Computed values

HSE06 predicts that beryllium substituted for aluminum or gallium at the interface between Al0.25Ga0.75N and the GaN(0001) substrate (at a coverage of 2.85 × 10¹⁴ atoms cm⁻²) has a segregation energy from bulk GaN of 0.00 eV, a segregation energy from bulk Al0.25Ga0.75N of -0.03 eV and a partition energy in Al0.25Ga0.75N relative to GaN of 0.04 eV.